Computed values

Within r2SCAN, Zr4GaSiC2 [P-6m2] is found to have a volume of 17 Å³ per atom.
Within r2SCAN, InCu7 [Fm-3m] is found to have a volume of 13 Å³ per atom.